Sm2SCl4 (C2/c, monoclinic), (110)-oriented surface, top layer Cl, then SmCl2 / DFT (r2SCAN) / shift of the outer Cl atoms toward the vacuum, relative to the slab midplane: -0.15 Å
LiYPd2P2 (P-3m1) / DFT (r2SCAN) / shortest Pd–P bond length: 2.41 Å / shortest Li–Pd bond length: 2.64 Å / shortest Y–P bond length: 2.95 Å
Au$_3$Zn$_2$Al$_2$ (C2/m, No. 12) / DFT (r2SCAN) / Au 5d PDOS per atom integrated over occupied states: 9.7 / band center ε_5d − E$_F$ of occupied Au states: -5.72 eV / Zn 3d PDOS per atom integrated over occupied states: 10 / band center ε_3d − E$_F$ of occupied Zn states: -7.91 eV / Al 3p PDOS per atom integrated over occupied states: 2.5 / band center ε_3p − E$_F$ of occupied Al states: -4.19 eV
Zr$_5$Co$_2$Rh (I4/mcm, No. 140) / DFT (r2SCAN) / DOS at the Fermi level: 1.00 per eV per atom
Rh$_6$ZnP$_4$ (P-6m2, No. 187) / DFT (r2SCAN) / ρ × λ (worst axis): 26.5 ×10⁻¹⁶ Ω m²
RbZn$_2$(BO$_3$)Br$_2$ (R32, No. 155), at 300 K / DFT (r2SCAN) / frequency below which phonons contribute 50% of κ$_L$: 52 cm⁻¹ / frequency below which phonons contribute 90% of κ$_L$: 160 cm⁻¹
Ti$_2$Ir$_3$In (P4/mmm, No. 123) / DFT (r2SCAN) / DOS at the Fermi level: 0.51 per eV per atom
calcite-type FeBO$_3$, at 300 K / r2SCAN+U / heat-carrier mean free path (median): 36 nm / thermal-conductivity-weighted median phonon group velocity: 4.5 km s⁻¹ / median τ of heat-carrying phonons: 7.2 ps
Pb$_2$SICl (P3m1, No. 156) / r2SCAN+rVV10 / shortest Pb–S bond length: 2.72 Å / shortest Pb–Cl bond length: 2.85 Å / shortest Pb–I bond length: 3.53 Å
Rb2U3ZrO12 (R-3m) / r2SCAN shifted to the HSE06 gap + SOC / refractive index n (λ → ∞): 1.94 / high-frequency dielectric constant ε$_∞$: 3.75 / refractive index at 589 nm: 2.00 / optical anisotropy Δn in the long-wavelength limit: 0.002 / birefringence value (Δn) at λ = 589 nm: 0.014 / V$_d$: 21
RbHSO$_4$ (P2$_1$/c, No. 14) / r2SCAN shifted to the HSE06 gap / n (λ = 589 nm, E at 48° to a): 1.51 / refractive index for 589 nm light polarised parallel to the b-axis: 1.53 / n at 589 nm along the indicatrix axis 29° from the crystallographic c axis: 1.55; vs measured: refractive index = 1.473 (at 589 nm, only one index listed)
Cu2Ga2STe3 (C2), +2% biaxial strain in the (001) plane, other dimensions held / hybrid DFT (HSE06) / lowest optical-branch frequency at the BZ center (negative for an imaginary mode): 63.19 cm⁻¹
Zn4SeS3 (P-43m) / DD-RSH-CAM with spin-orbit coupling / calculated DD-RSH-CAM minimum direct gap minus fundamental gap: 0.00 eV
Ag2ZnSnS4 (I-4) / hybrid DFT (HSE06) / highest Γ-point phonon frequency of the simulation cell: 346.4 cm⁻¹
La3RhAg2In3 (P-62m) / DFT (r2SCAN) / absorptive part of the interband relative permittivity at 0.5 eV: 62 / absorptive part of the interband relative permittivity at 0.75 eV: 46 / absorptive part of the interband relative permittivity at 1 eV: 28 / absorptive part of the interband relative permittivity at 1.25 eV: 19 / absorptive part of the interband relative permittivity at 1.5 eV: 21 / absorptive part of the interband relative permittivity at 2 eV: 19
NiAu$_2$ScO$_6$ (C2/c, No. 15) / r2SCAN+U / ρ × λ (worst axis): 76.8 ×10⁻¹⁶ Ω m² / current spin polarization: 100 %
tetragonal Mo$_5$Si$_3$(101)/cubic K(110) stack / r2SCAN+rVV10 / work of interfacial separation: 1.10 J/m2 / shortest film–substrate distance: 3.17 Å / CPD: 2.06 eV
AgZnIrF$_6$ (P-31c, No. 163) / DFT (r2SCAN) / mean onsite force constant of the silver atoms: 56 N/m / mean onsite force constant of the zinc atoms: 167 N/m / mean onsite force constant of the iridium atoms: 628 N/m / mean onsite force constant of the fluorine atoms: 134 N/m
LaNb7O12 (P21/c) / DFT (r2SCAN) / bulk modulus: 181 GPa
MnRh$_2$TeO$_8$ (P2/m, No. 10) / hybrid DFT (HSE06) / maximum absolute local magnetic moment on Mn (atomic-sphere integration): 3.27 μ_B / maximum absolute local magnetic moment on O (atomic-sphere integration): 0.16 μ_B / maximum absolute local magnetic moment on Rh (atomic-sphere integration): 0.16 μ_B
Y$_3$Zn$_2$CdIn$_6$ (C2/m, No. 12) / r2SCAN+D3(BJ)-ATM / mean atomic volume: 22.6 Å³/atom
Nb$_6$WSn (Pm-3, No. 200) / DFT (r2SCAN) / partial DOS of Nb 4d states at E$_F$ per eV and Nb atom: 0.59 / partial DOS of W 5d states at E$_F$ per eV and W atom: 0.59 / partial DOS of Sn 5s states at E$_F$ per eV and Sn atom: 0.015 / partial DOS of Sn 5p states at E$_F$ per eV and Sn atom: 0.066
ZnAlON (Pca2$_1$, No. 29) / DFT (r2SCAN) / calculated E$_g$ of the non-polar reference phase: 1.90 eV
Nb3BP (Cmcm) / DFT (r2SCAN) (remark: metallic, and in good metals electrons carry most of the heat) / Pugh's ductility index (B/G): 1.91 / longitudinal acoustic velocity: 7.00 km s⁻¹ / shear wave velocity: 3.88 km s⁻¹ / mean sound velocity v$_m$: 4.33 km s⁻¹ / Debye temperature (Θ$_D$): 527 K / glass limit of κ$_{lat}$: 1.4 W/(m·K)